First-principles data

rhombohedral BaLa<sub>2</sub>Ag<sub>2</sub>Sn<sub>2</sub> (#166); r2SCAN; principal component of the electric field gradient at the barium site -0.94 ×10²¹ V/m²; EFG asymmetry parameter η at the Ba site 0.00; magnitude of the Ba quadrupole coupling constant 5.35 MHz; highest ν<sub>NQR</sub>(Ba) 2.68 MHz; principal component of the electric field gradient at the lanthanum site -1.28 ×10²¹ V/m²; EFG asymmetry parameter η at the La site 0.00
tetragonal MgTi<sub>2</sub>CrIr<sub>2</sub>Al<sub>2</sub> (#115); r2SCAN; principal component of the electric field gradient at the magnesium site 0.25 ×10²¹ V/m²; EFG asymmetry parameter η at the Mg site 0.13; magnitude of the Mg quadrupole coupling constant 1.20 MHz; highest ν<sub>NQR</sub>(Mg) 0.359 MHz; principal component of the electric field gradient at the titanium site -2.47 ×10²¹ V/m²; EFG asymmetry parameter η at the Ti site 0.73
tetragonal La<sub>2</sub>NbRh<sub>3</sub>As<sub>4</sub> (#115); r2SCAN; principal component of the electric field gradient at the lanthanum site -1.79 ×10²¹ V/m²; EFG asymmetry parameter η at the La site 0.33; magnitude of the La quadrupole coupling constant 8.92 MHz; highest ν<sub>NQR</sub>(La) 1.89 MHz; principal component of the electric field gradient at the niobium site 2.72 ×10²¹ V/m²; EFG asymmetry parameter η at the Nb site 0.00
tetragonal RuIrGa<sub>2</sub> (#123); r2SCAN; principal component of the electric field gradient at the ruthenium site 2.42 ×10²¹ V/m²; EFG asymmetry parameter η at the Ru site 0.00; magnitude of the Ru quadrupole coupling constant 26.9 MHz; highest ν<sub>NQR</sub>(Ru) 8.08 MHz; principal component of the electric field gradient at the gallium site 0.21 ×10²¹ V/m²; EFG asymmetry parameter η at the Ga site 0.00
tetragonal SrMg<sub>3</sub>SiN<sub>4</sub> (#88); r2SCAN; principal component of the electric field gradient at the strontium site 9.53 ×10²¹ V/m²; EFG asymmetry parameter η at the Sr site 0.73; magnitude of the Sr quadrupole coupling constant 70.3 MHz; highest ν<sub>NQR</sub>(Sr) 11.2 MHz; principal component of the electric field gradient at the silicon site 1.52 ×10²¹ V/m²; EFG asymmetry parameter η at the Si site 0.55
triclinic TiNbO<sub>4</sub> (#2); r2SCAN+U; principal component of the electric field gradient at the titanium site 5.20 ×10²¹ V/m²; EFG asymmetry parameter η at the Ti site 0.23; magnitude of the Ti quadrupole coupling constant 31.1 MHz; highest ν<sub>NQR</sub>(Ti) 6.62 MHz; principal component of the electric field gradient at the niobium site 7.62 ×10²¹ V/m²; EFG asymmetry parameter η at the Nb site 0.13
D022 NbNi<sub>3</sub>; r2SCAN; principal component of the electric field gradient at the niobium site -0.31 ×10²¹ V/m²; EFG asymmetry parameter η at the Nb site 0.00; magnitude of the Nb quadrupole coupling constant 2.42 MHz; highest ν<sub>NQR</sub>(Nb) 0.404 MHz
Pt2TiIn (Pmmn); r2SCAN; principal component of the electric field gradient at the titanium site -0.85 ×10²¹ V/m²; EFG asymmetry parameter η at the Ti site 0.26; magnitude of the Ti quadrupole coupling constant 5.06 MHz; highest ν<sub>NQR</sub>(Ti) 1.08 MHz; principal component of the electric field gradient at the indium site -3.53 ×10²¹ V/m²; EFG asymmetry parameter η at the In site 0.37
Cr2IrAl2B2 (Cmmm); r2SCAN; principal component of the electric field gradient at the chromium site 1.48 ×10²¹ V/m²; EFG asymmetry parameter η at the Cr site 0.56; magnitude of the Cr quadrupole coupling constant 5.38 MHz; highest ν<sub>NQR</sub>(Cr) 2.83 MHz; principal component of the electric field gradient at the aluminum site -0.41 ×10²¹ V/m²; EFG asymmetry parameter η at the Al site 0.43
cubic MgNi<sub>4</sub>Sn (#216); r2SCAN; principal component of the electric field gradient at the magnesium site 0.00 ×10²¹ V/m²; principal component of the electric field gradient at the nickel site -4.25 ×10²¹ V/m²; EFG asymmetry parameter η at the Ni site 0.00; magnitude of the Ni quadrupole coupling constant 16.7 MHz; highest ν<sub>NQR</sub>(Ni) 8.33 MHz; principal component of the electric field gradient at the tin site 0.00 ×10²¹ V/m²
tetragonal Ba<sub>2</sub>Cu<sub>3</sub>CmO<sub>6</sub> (#123); r2SCAN+U; principal component of the electric field gradient at the barium site 14.1 ×10²¹ V/m²; EFG asymmetry parameter η at the Ba site 0.00; magnitude of the Ba quadrupole coupling constant 80.2 MHz; highest ν<sub>NQR</sub>(Ba) 40.1 MHz
tetragonal Pd<sub>2</sub>CuAg (#123); r2SCAN; principal component of the electric field gradient at the palladium site -1.06 ×10²¹ V/m²; EFG asymmetry parameter η at the Pd site 0.00; magnitude of the Pd quadrupole coupling constant 17.0 MHz; highest ν<sub>NQR</sub>(Pd) 5.10 MHz; principal component of the electric field gradient at the copper site -1.03 ×10²¹ V/m²; EFG asymmetry parameter η at the Cu site 0.00
orthorhombic CrFe<sub>14</sub>Co (#65); r2SCAN; principal component of the electric field gradient at the chromium site 1.22 ×10²¹ V/m²; EFG asymmetry parameter η at the Cr site 0.84; magnitude of the Cr quadrupole coupling constant 4.43 MHz; highest ν<sub>NQR</sub>(Cr) 2.46 MHz; principal component of the electric field gradient at the cobalt site 3.66 ×10²¹ V/m²; EFG asymmetry parameter η at the Co site 0.21
hexagonal La<sub>3</sub>WO<sub>6</sub>(BO<sub>3</sub>) (#173); r2SCAN; principal component of the electric field gradient at the lanthanum site -12.4 ×10²¹ V/m²; EFG asymmetry parameter η at the La site 0.27; magnitude of the La quadrupole coupling constant 61.5 MHz; highest ν<sub>NQR</sub>(La) 13.1 MHz; principal component of the electric field gradient at the tungsten site -33.3 ×10²¹ V/m²; EFG asymmetry parameter η at the W site 0.00
trigonal KGaBiH (#156); r2SCAN+rVV10; principal component of the electric field gradient at the hydrogen site 0.74 ×10²¹ V/m²; EFG asymmetry parameter η at the H site 0.00; magnitude of the H quadrupole coupling constant 0.051 MHz; highest ν<sub>NQR</sub>(H) 0.038 MHz
hexagonal ErCdGa (#189); r2SCAN; principal component of the electric field gradient at the cadmium site -3.15 ×10²¹ V/m²; EFG asymmetry parameter η at the Cd site 0.76
monoclinic RbPaOS<sub>2</sub> (#11); r2SCAN+rVV10; principal component of the electric field gradient at the oxygen site -2.26 ×10²¹ V/m²; EFG asymmetry parameter η at the O site 0.11; magnitude of the O quadrupole coupling constant 1.40 MHz; highest ν<sub>NQR</sub>(O) 0.419 MHz
NaTlFeBr5 (C2/c); r2SCAN+U+rVV10; principal component of the electric field gradient at the sodium site -1.92 ×10²¹ V/m²; EFG asymmetry parameter η at the Na site 0.06; magnitude of the Na quadrupole coupling constant 4.83 MHz; highest ν<sub>NQR</sub>(Na) 2.42 MHz; principal component of the electric field gradient at the thallium site -21.2 ×10²¹ V/m²; EFG asymmetry parameter η at the Tl site 0.50
rhombohedral Y<sub>2</sub>Cu<sub>2</sub>Se (#166); r2SCAN; principal component of the electric field gradient at the selenium site -0.94 ×10²¹ V/m²; EFG asymmetry parameter η at the Se site 0.00
triclinic C<sub>11</sub>H<sub>12</sub>N<sub>2</sub>S (#2); r2SCAN+rVV10; principal component of the electric field gradient at the sulfur site -26.1 ×10²¹ V/m²; EFG asymmetry parameter η at the S site 0.66; magnitude of the S quadrupole coupling constant 43.8 MHz; highest ν<sub>NQR</sub>(S) 23.4 MHz
Sr3Sc2Ge3O12 (Ia-3d); r2SCAN; principal component of the electric field gradient at the strontium site -7.37 ×10²¹ V/m²; EFG asymmetry parameter η at the Sr site 0.50; magnitude of the Sr quadrupole coupling constant 54.4 MHz; highest ν<sub>NQR</sub>(Sr) 8.88 MHz; principal component of the electric field gradient at the scandium site 2.44 ×10²¹ V/m²; EFG asymmetry parameter η at the Sc site 0.00
tetragonal Pd<sub>4</sub>CuIn<sub>3</sub> (#123); r2SCAN; principal component of the electric field gradient at the copper site 0.92 ×10²¹ V/m²; EFG asymmetry parameter η at the Cu site 0.00; magnitude of the Cu quadrupole coupling constant 4.89 MHz; highest ν<sub>NQR</sub>(Cu) 2.45 MHz
monoclinic Ca<sub>3</sub>ZnIn<sub>3</sub> (#12); r2SCAN; principal component of the electric field gradient at the zinc site 4.06 ×10²¹ V/m²; EFG asymmetry parameter η at the Zn site 0.14; magnitude of the Zn quadrupole coupling constant 12.0 MHz; highest ν<sub>NQR</sub>(Zn) 3.58 MHz
TlBaMnCl5 (C2/c); r2SCAN+U+rVV10; principal component of the electric field gradient at the thallium site 14.2 ×10²¹ V/m²; EFG asymmetry parameter η at the Tl site 0.45; principal component of the electric field gradient at the barium site -9.88 ×10²¹ V/m²; EFG asymmetry parameter η at the Ba site 0.37; magnitude of the Ba quadrupole coupling constant 56.4 MHz; highest ν<sub>NQR</sub>(Ba) 28.8 MHz
tetragonal Ga<sub>4</sub>SnSb<sub>2</sub>Se (#121); r2SCAN+rVV10; principal component of the electric field gradient at the gallium site 9.10 ×10²¹ V/m²; EFG asymmetry parameter η at the Ga site 0.51; magnitude of the Ga quadrupole coupling constant 37.6 MHz; highest ν<sub>NQR</sub>(Ga) 19.6 MHz; principal component of the electric field gradient at the tin site -0.98 ×10²¹ V/m²; EFG asymmetry parameter η at the Sn site 0.00
monoclinic Sr<sub>2</sub>Au<sub>2</sub>Ga (#12); r2SCAN; principal component of the electric field gradient at the gallium site 5.50 ×10²¹ V/m²; EFG asymmetry parameter η at the Ga site 0.09; magnitude of the Ga quadrupole coupling constant 22.7 MHz; highest ν<sub>NQR</sub>(Ga) 11.4 MHz
monoclinic NaTiO<sub>2</sub> (#12); r2SCAN+U; principal component of the electric field gradient at the sodium site -0.86 ×10²¹ V/m²; EFG asymmetry parameter η at the Na site 0.22; magnitude of the Na quadrupole coupling constant 2.16 MHz; highest ν<sub>NQR</sub>(Na) 1.09 MHz; principal component of the electric field gradient at the titanium site -4.29 ×10²¹ V/m²; EFG asymmetry parameter η at the Ti site 0.92
Pt6AgSb (Fm-3m); r2SCAN; principal component of the electric field gradient at the silver site 0.00 ×10²¹ V/m²; principal component of the electric field gradient at the antimony site 0.00 ×10²¹ V/m²
pseudocubic CdIn<sub>2</sub>Se<sub>4</sub>; r2SCAN+rVV10; principal component of the electric field gradient at the selenium site -15.9 ×10²¹ V/m²; EFG asymmetry parameter η at the Se site 0.55
tetragonal Rb<sub>2</sub>HgPdI<sub>6</sub> (#139); r2SCAN+rVV10; principal component of the electric field gradient at the rubidium site -0.36 ×10²¹ V/m²; EFG asymmetry parameter η at the Rb site 0.00; magnitude of the Rb quadrupole coupling constant 1.17 MHz; highest ν<sub>NQR</sub>(Rb) 0.584 MHz
tetragonal CaW<sub>2</sub>Si<sub>2</sub>C (#123); r2SCAN; principal component of the electric field gradient at the calcium site -2.31 ×10²¹ V/m²; EFG asymmetry parameter η at the Ca site 0.00; magnitude of the Ca quadrupole coupling constant 2.28 MHz; highest ν<sub>NQR</sub>(Ca) 0.488 MHz; principal component of the electric field gradient at the tungsten site 45.8 ×10²¹ V/m²; EFG asymmetry parameter η at the W site 0.60
tetragonal U<sub>2</sub>Co<sub>2</sub>Al (#127); r2SCAN; principal component of the electric field gradient at the cobalt site -7.05 ×10²¹ V/m²; EFG asymmetry parameter η at the Co site 0.46; magnitude of the Co quadrupole coupling constant 71.6 MHz; highest ν<sub>NQR</sub>(Co) 15.0 MHz; principal component of the electric field gradient at the aluminum site 1.68 ×10²¹ V/m²; EFG asymmetry parameter η at the Al site 0.00